Calculated properties

Compound; Symmetry; Case; Theory; Remark; Result
Rh2O3(II)-type In2O3; -; ε_[010] = -0.75%, uniaxial; DFT (PBEsol); doubtful; ε(0) 14.7
Tl(0001) on top of Ni2Si(210) (Co2Si structure); -; -; r2SCAN+rVV10; -; "W_sep 1.61 J/m²; W_adh (upper limit 2 × metal surface energy) 0.94 J/m²; θ_c 0 deg; separation between the metal and substrate slabs 2.24 Å"
SrZnO2; Pnma; O vacancy, 4c site (0.05, 0.25, 0.74), most favorable growth conditions for this defect; r2SCAN with HSE06 band edges; further charges may be stable; "formation energy (charge +2, Fermi level at VBM) -2.90 eV; formation energy (charge +1, Fermi level at VBM) -0.68 eV; formation energy (charge 0, Fermi level at VBM) 1.75 eV"
Y5Ge3O; P63/mcm; (11-22) surface, ending in Y2Ge over 2 Ge; DFT (r2SCAN); -; "outward displacement of the outermost Y atoms relative to the slab centre -0.44 Å; outward displacement of the outermost Ge atoms relative to the slab centre -0.30 Å"
chalcopyrite MgGeP2; -; -; DD-RSH-CAM with spin-orbit coupling; -; calculated DD-RSH-CAM minimum direct gap minus fundamental gap 0.00 eV
SrSn3S4; R3; -; r2SCANh; -; net spin moment 0.00 μB per atom
CuMn3(PO4)4; Pm; -; DFT (r2SCAN); -; net spin moment 0.00 μB per atom
Ba2La3Si3O12F; P63/m; at 300 K; DFT (r2SCAN); -; "lattice thermal conductivity along the a axis within a single 100 nm grain 1.7 W/m-K; κ_L along b in a single 100 nm grain 1.7 W/m-K; intragrain lattice thermal conductivity along c for a grain size of 100 nm 1.9 W/m-K"
ZrPdZn; P-62m; -; DFT (r2SCAN); -; "magnitude of e²qQ/h at the Zn site 3.66 MHz; Zn NQR frequency ν_NQR (highest line) 0.969 MHz"
Zn2CdPb4STe6; Cm; -; DFT (PBEsol); -; formation enthalpy -0.29 eV atom⁻¹
CH6ClN2NaO2; Pmn2_1; -; r2SCAN+rVV10 shifted to the HSE06 gap; -; "n_a(589 nm) 1.60; refractive index along the b axis at 589 nm 1.52; n_c(589 nm) 1.54"
delafossite AgInO2; R-3m; -; hybrid DFT (HSE06); -; formation enthalpy -1.07 eV atom⁻¹
La2AgF8; C2/m; -; r2SCAN shifted to the HSE06 gap; -; "n (λ = 589 nm, E nearly ⊥ ab) 1.53; index of refraction at 7° to the a-axis for a wavelength of 589 nm 1.62; n (λ = 589 nm, E at 6° to b) 1.66"
MgTi2O4; Fd-3m; +1% uniaxial strain along [001]; DFT (r2SCAN); -; average volume per atom 10.8 Å3/atom
Na3OCl; Pm-3m; Cl vacancy; DD-RSH-CAM; -; "(+/0) level relative to the valence band maximum 4.45 eV; (+/0) level's depth below the conduction band minimum 1.53 eV; (0/-) level relative to the valence band maximum 5.11 eV; (0/-) level's depth below the conduction band minimum 0.87 eV"
orthorhombic perovskite YInO3; -; -; DFT (r2SCAN); -; "m*_h,a 0.77 m₀; hole effective mass along c 1.7 m₀; effective hole mass parallel to b 3.0 m₀"
BeCrCm3S7; P6_3; -; DFT (r2SCAN); -; formation enthalpy -1.81 eV atom⁻¹
La3Rh2Zn2Si4; Immm; -; DFT (r2SCAN); -; bulk modulus B_0 104 GPa
BaMg11Zn; C2/m; -; DFT (r2SCAN); -; "magnitude of e²qQ/h at the Zn site 2.57 MHz; Zn NQR frequency ν_NQR (highest line) 0.689 MHz"
C4H6ClNO6S2; P2_12_12_1; -; r2SCAN+rVV10; -; "average partial charge on carbon by Bader partitioning 0.61 e; average partial charge on hydrogen by Bader partitioning 0.14 e; average partial charge on oxygen by Bader partitioning -1.29 e; average partial charge on nitrogen by Bader partitioning -1.35 e; average partial charge on sulfur by Bader partitioning 3.00 e; average partial charge on chlorine by Bader partitioning -0.16 e"
CsGeBiI6; P312; -; PET-OMAD-S (machine-learned potential); -; lowest q = 0 optical phonon frequency ν_opt (minus sign if imaginary) 12.97 cm⁻¹
TiS2; P63mc; -; HSE06 + SOC; -; "intrinsic σ/τ at 600 K 0.026 ×10¹⁸ per Ω m s; intrinsic σ/τ at 900 K 0.41 ×10¹⁸ per Ω m s"
CsMg4PAs2; P4/mmm; +2% equibiaxial strain in (100); DFT (PBEsol); -; lowest q = 0 optical phonon frequency ν_opt (minus sign if imaginary) 33.54 cm⁻¹
CePdAs(10-12) surface; P6_3/mmc; -; DFT (r2SCAN); -; "r2SCAN-calculated carbon adsorption energy ΔE_C 3.041 eV; CH3 adsorption energy (r2SCAN) 0.08 eV; r2SCAN adsorption energy of C relative to that of CH3 2.96 eV"
langasite-type La3Ga5HfO14; -; -; DFT (r2SCAN); -; "electron eff. mass (ab plane) 0.48 m₀; electron mass parallel to the c-axis 0.39 m₀"
C14H26Cl8Cu2N4O2; P-1; -; r2SCAN+rVV10; -; "copper electric field gradient (V_zz) 18.4 ×10²¹ V/m²; asymmetry parameter η of the Cu EFG tensor 0.47; magnitude of e²qQ/h at the Cu site 98.1 MHz; Cu NQR frequency ν_NQR (highest line) 50.8 MHz; oxygen electric field gradient (V_zz) -12.0 ×10²¹ V/m²; asymmetry parameter η of the O EFG tensor 0.68"
MgHgCd2Se4; I-42m; -; hybrid DFT (HSE06); -; calculated energy gap 1.61 eV
Sb2TeS5; Cmcm; electrons; r2SCAN + SOC; The undoped crystal's own electrons and holes change the coefficient by 10 μV/K or more up to 10¹⁸ per cm³ at 600 K and up to 10¹⁹ at 900 K, and the second set's often at heavier doping and lower temperature too. Those values hang on the gap, and on giving electrons and holes the same relaxation time. r2SCAN usually makes a gap too narrow; "maximum S²σ/τ at 300 K 16 ×10¹⁰ W/(m K² s); maximum S²σ/τ at 600 K 40 ×10¹⁰ W/(m K² s); maximum S²σ/τ at 900 K 61 ×10¹⁰ W/(m K² s)"
TaAu3; P-6m2; -; DFT (r2SCAN); -; bulk modulus B_0 160 GPa
C14H14N4S2; P21/c; -; r2SCAN+rVV10; -; energy offset between the first and second valence bands 0.00 eV
Rb5TaS4F2; Amm2; -; r2SCAN+rVV10 shifted to the HSE06 gap; -; "direct absorption onset at α = 1 μm⁻¹ 4.06 eV; calculated onset energy in excess of the band gap E_g 0.03 eV; direct absorption onset at α = 10 μm⁻¹ 4.26 eV; direct absorption coefficient at 589 nm 0.00 per μm; theoretical maximum power conversion efficiency of a 0.5 μm thick solar cell from direct absorption 0.0 %"
In5AlAs2Sb4; P3m1; -2% equibiaxial strain in (0001); MACE-MPA-0 (machine-learned potential); -; lowest q = 0 optical phonon frequency ν_opt (minus sign if imaginary) 21.50 cm⁻¹